Simulation summary

the free ion's multiplets gives cubic europous fluoride a 300 K effective moment of the f-block ion in the free-ion limit of 7.9 μ_B.